Simulation summary

With r²SCAN, we obtain for cubic CaAgAuIn (F-43m, No. 216) (remark: metallic, and in good metals electrons carry most of the heat) a bulk/shear modulus ratio of 3.52, a longitudinal sound velocity of 3.24 km/s, a transverse sound velocity of 1.47 km/s, a mean acoustic wave velocity of 1.66 km/s, a Debye characteristic temperature of 178 K and a minimum lattice contribution to the thermal conductivity of 0.45 W/mK.

With r²SCAN, we obtain for Zr2Fe7 (C2/m) a volumetric mass density of 7.55 g/cm³.

Calculations on rhombohedral Ga4C3 (R-3m, No. 166) ((0001) plane strained biaxially by -1.6%) with HSE yield a calculated band gap of 0.97 eV.

Calculations on rhombohedral Nb2Be17 (R-3m, No. 166) with r²SCAN with spin–orbit coupling (remark: The undoped crystal's own electrons and holes change the coefficient by 10 μV/K or more up to 10²¹ per cm³ at 300 K, up to 10²¹ at 600 K and up to 10²¹ at 900 K, and the second set's often at heavier doping and lower temperature too. Those values hang on the overlap, and on giving electrons and holes the same relaxation time) yield a n_i(300 K) of 3.5e+21 per cm³, a n_i(600 K) of 3.5e+21 per cm³ and a n_i(900 K) of 3.5e+21 per cm³.

Calculations on rhombohedral Sr4Hf3Si(BO3)8 (R-3, No. 148) with r²SCAN yield a magnetization M of 0.00 μ_B/atom.

Calculations on trigonal SrCaCu2Zn2 (P-3m1, No. 164) with r²SCAN yield a real part of the dielectric function at 633 nm of -12 and an ε_2 at 633 nm of 8.3.

With r²SCAN+rVV10, we obtain for amorphous Si69H20N11 at 2.355 g/cm³ (remark: a learned potential made the glass) a harmonic specific heat at 100 K of 0.283 J/(g K), a harmonic specific heat at 150 K of 0.452 J/(g K), a harmonic specific heat at 200 K of 0.591 J/(g K), a harmonic specific heat at 250 K of 0.699 J/(g K), a harmonic specific heat at room temperature of 0.781 J/(g K) and a harmonic specific heat at 400 K of 0.891 J/(g K).

With r²SCAN with HSE06 band edges, we obtain for Pb on the Bi site (PbBi) in rhombohedral AgBiSe2 (R-3m, No. 166) an acceptor level (−1/0) above E_v of 0.00 eV and an acceptor level (−1/0) below E_c of 0.72 eV.

Calculations on Ca3Te2Se (Immm) with r²SCAN+rVV10 yield an energy spacing of the two uppermost valence bands of 0.09 eV.

With sX-LDA, we obtain for C8H18N2O4 (C2/m) a calculated minimum direct band gap of 6.825 eV.

With LDA, we obtain for trigonal InAlBAs3 (P3m1, No. 156) a Debye temperature from elastic constants of 336.9 K.

Calculations on rhombohedral Rb3La3PuO8 (R-3m, No. 166) with r²SCAN yield an E_hull of 24 meV/atom, an E_coh per atom of 5.62 eV/atom, a volumetric mass density of 5.62 g/cm³ and a ΔE_f with SOC of -2.959 eV/atom.

With r²SCAN, we obtain for monoclinic W5Mo7 (P2/m, No. 10) a 5d-projected electron count per W site in the occupied bands of 4.9, an E_F-referenced center of mass of the occupied W 5d partial DOS of -3.13 eV, a 4d-projected electron count per Mo site in the occupied bands of 5.2 and an E_F-referenced center of mass of the occupied Mo 4d partial DOS of -3.05 eV.

Calculations on monoclinic Na5BaTaP4 (Cc, No. 9) with r²SCAN+rVV10 yield a calculated min. direct gap of 1.47 eV and a calculated band gap with SOC of 1.37 eV.

Calculations on the (100) surface of BaFeP (P4/nmm) (9.5 Å film) with GGA-PBEsol yield a WF of 2.77 eV.

Calculations on orthorhombic AuZnAl (Fddd, No. 70) with r²SCAN yield a W_adh with Zn(0001) (DFT, r²SCAN) of 1.13 J m⁻².

Calculations on monoclinic BaZnP (C2/m, No. 12) with r²SCAN+rVV10 yield a spectral reflectance R(λ) at 450 nm of 36 %, a spectral reflectance R(λ) at 550 nm of 34 %, a spectral reflectance R(λ) at 633 nm of 33 % and a spectral reflectance R(λ) at 650 nm of 32 %.

With r²SCAN, we obtain for monoclinic Ti2Pt2SnSi (Pm, No. 6) a 3d-projected electron count per Ti site in the occupied bands of 2.8, a band center ε_3d − E_VBM of occupied Ti states of -1.84 eV, a 5d-projected electron count per Pt site in the occupied bands of 8.8, a band center ε_5d − E_VBM of occupied Pt states of -4.22 eV, a 5s-projected electron count per Sn site in the occupied bands of 1.4 and a band center ε_5s − E_VBM of occupied Sn states of -7.74 eV.

With GGA-PBEsol, we obtain for orthorhombic Li2SiSe3 (Cmc2_1, No. 36) an electron band mass of 0.53 m0.

With r²SCAN, we obtain for orthorhombic HfRuAl (Cmcm, No. 63) a maximum ρλ over the transport axes of 18.4 ×10⁻¹⁶ Ω m².

Calculations on triclinic C20H40CoN4O12 (P-1, No. 2) with r²SCAN+rVV10 yield an effective DOS N_v (T = 300 K) of 6.5e+20 per cm³, a splitting between the top valence band and the next same-spin band of 0.06 eV and a magnitude of the VBM offset between spin channels of 0.67 eV.

With HSE06 with spin–orbit coupling, we obtain for a Si/Si1−xGex (x = 0.28125) heterostructure (substrate: Si(001)) a conduction band lineup (second layer measured from the first layer) of 0.089 eV, a valence band lineup (first layer measured from the second layer) of -0.297 eV, a calculated energy gap of the first layer of 1.123 eV and a calculated energy gap of the second layer of 0.915 eV.

With r²SCAN, we obtain for monoclinic NiCu8Au2 (C2/m, No. 12) a DOS(E_F) of 0.34 per eV per atom.

With r²SCAN+rVV10, we obtain for triclinic C14H28N2O6 (P-1, No. 2) a formation energy of -0.38 eV/atom.

Calculations on monoclinic CuMn(CO3)2 (P2_1/c, No. 14) with DFT (HSE06) yield an E_g (HSE06 starting point for G₀W₀) of 2.96 eV.

With r²SCAN+rVV10, we obtain for triclinic Mg2ScCl6 (P-1, No. 2) an E_hull of 25 meV/atom, an E_coh per atom of 3.97 eV/atom and a volumetric mass density of 2.50 g/cm³.

With r²SCAN+rVV10, we obtain for MgAl2S4 on BiBrTe an interlayer adhesion energy of 11.35 meV/Å^2, a vertical distance between the layers of 3.719 Å and an interfacial dipole shift of -0.064 eV.

Calculations on rhombohedral ordered In0.4Al0.6Sb (R3m, No. 160) with GGA-PBEsol yield a calculated band gap of 0.55 eV.

Calculations on Eu4AsS3 (I4/mmm) with HSE yield a calculated band gap of 0.00 eV.

With HSE, we obtain for the F interstitial next to La on the Zr site (F_i–La_Zr) in monoclinic ZrO2 (P2_1/c, No. 14) (remark: La_Zr–F_i(+1) can rearrange into a lower defect; the host may rearrange around La_Zr–F_i(+1); a lower state of La_Zr–F_i(+1) may be missing; shallow levels aren't counted) a q_max (most positive stable charge) of 1 e.

With HSE06+D3, we obtain for trigonal Ga4TeSeS2 (P3m1, No. 156) (m/n superlattice, m = 1, n = 1) (remark: doubtful: the cell isn't fully relaxed) an atomic volume of 25.2 Å^3/atom.

Calculations on monoclinic CaZn11Al (C2/m, No. 12) with r²SCAN yield a DOS(E_F) of 0.21 per eV per atom.